First-principles data

S5SnSr2 (P2_12_12) | r²SCAN | conventional cell volume: 762.9 Å³ | number of formula units Z: 4
KPtPb2 (R-3m) | r2SCAN+rVV10 | unit-cell volume (hexagonal axes, Z = 3): 360.6 Å³ | volume per atom: 30.05 Å³
Na2Al2SeS3 (C2) | r²SCAN | unit-cell volume: 371.9 Å³ | number of formula units Z: 2
TiTa5C3N (P1) | r²SCAN | unit cell volume (Z = 1): 124.9 Å³
HfZrCo2Ni2In2 (P-4m2) | SevenNet-l3i5 (machine-learned potential) | unit cell volume: 125.4 Å³ | number of formula units Z: 1
AgZr (P-3m1) | EAM (force field) | unit cell volume: 82.41 Å³ | number of atoms in the cell: 4
CsF6KMo2 (F-43m) | r2SCAN+U | conventional cell volume (40 atoms): 763.6 Å³
Al4AsSb3 (P-43m) | PBEsol | volume of the conventional unit cell: 221.1 Å³ | number of atoms in the cell: 8 | volume per atom: 27.63 Å³